Simulation summary

## trigonal InIr$_{2}$Te$_{3}$ (P$\bar{3}$m1)
r²SCAN+rVV10 results
mean atomic volume: 23.8 Å³/atom

## tetragonal MoNbO$_{4}$ (P$\bar{4}$2$_{1}$m)
r²SCAN results
mean atomic volume: 11.4 Å³/atom